DFT results

crystal; symmetry; case; functional; remark; result
Ba2MnNbO6; C2/c, No. 15; for T = 600 K; r2SCAN+U; -; "median free path (heat carriers) 25 nm; median speed (heat carriers) 3.2 km/s; median lifetime (heat carriers) 6.9 ps"
monoclinic NbSb2(001) on orthorhombic SrBi2Ta2O9(100); -; -; r2SCAN+rVV10; this method failed a lab check: work of separation; work of separation 2.63 J/m²
BaAcGa3O7; Cmm2, No. 35; -; r²SCAN; -; "mean Bader basin volume (Ba) 24.1 Å³; mean Bader basin volume (Ga) 9.1 Å³; mean Bader basin volume (Ac) 22.2 Å³; mean Bader basin volume (O) 16.0 Å³"
AuCuCoSn; P3m1; -; LDA; -; volume 16.1 Å³ per atom
CoCu2Al4; C2/m, No. 12; biaxial ε∥ = +2%, (001) plane; EAM (force field); doubtful: it relaxed to a cell whose proportions differ from the given one's by over 8%; "energy relative to the unstrained cell 4.322 meV/atom; mean in-plane stress, positive in tension 2.319 GPa"
PbPdPaSe3; P21/m, No. 11; -; r2SCAN+rVV10; -; volume 26.1 Å³ per atom
Ca3HgN; Pm-3m; -; PBEsol; -; volume 22.7 Å³ per atom
GdVO3; P-1, No. 2; -; r2SCAN+U; -; volume 12.6 Å³ per atom
body-centered cubic Na(110) on high-temperature BaSiO3(001); -; -; r2SCAN+rVV10; -; "shortest distance across 2.30 Å; interface dipole 1.17 eV"
AgAuIn; P4/nmm; -; r²SCAN; -; "states at the Fermi level per eV per atom of its element (Ag 4d) 0.050; states at the Fermi level per eV per atom of its element (Au 5d) 0.10; states at the Fermi level per eV per atom of its element (In 5s) 0.17; states at the Fermi level per eV per atom of its element (In 5p) 0.42"
Sc2Se2Te; Immm; Sb substituting for Te, 1 in 9; HSE06; -; "calculated widest gap near the Fermi level 0.712 eV; calculated gap between filled and empty levels 0.712 eV; net spin moment of the cell 1 μB; largest spin moment on one atom 0.442 μB"
Ba2Zn(PO4)2; C2/m, No. 12; -; r2SCAN shifted to the HSE06 gap; -; "refractive index at 589 nm (at 3° from c) 1.63; refractive index at 589 nm (along b) 1.64; refractive index at 589 nm (nearly perpendicular to the bc plane) 1.65"